First-principles data

r²SCAN gives Re6C2N [P-62m] a magnetic moment per formula unit of 0.00 μB.